DFT results

Ge₁₁C₅ [P3m1]; PET-MAD-S 1.6 (machine-learned potential); lowest ω_opt(Γ) (< 0 if imaginary) -327.8 cm^-1
In2S3 [R-3c], +3% shear strain between [0001] and [1-100]; DFT (PBEsol); lowest ω_opt(Γ) (< 0 if imaginary) 61.33 cm^-1
Ti₂NbSi₂ [P4/mbm], uniaxial [110] strain of -3%; r2SCAN meta-GGA; lowest ω_opt(Γ) (< 0 if imaginary) 120.9 cm^-1
MnIn2 [P4/mmm]; r2SCAN meta-GGA; lowest ω_opt(Γ) (< 0 if imaginary) 67.58 cm^-1
CuY₃N [Pm3̄m]; HSEsol; lowest ω_opt(Γ) (< 0 if imaginary) 66.18 cm^-1
V₂B [I4/mcm]; PET-OMAD-S (machine-learned potential); lowest ω_opt(Γ) (< 0 if imaginary) -265.2 cm^-1
TiIr4Pt [F-43m]; DFT (PBEsol); lowest ω_opt(Γ) (< 0 if imaginary) -107.4 cm^-1
c-titanium disulphide, (110) in-plane biaxial strain of -0.75%; r2SCAN meta-GGA; lowest ω_opt(Γ) (< 0 if imaginary) -49.76 cm^-1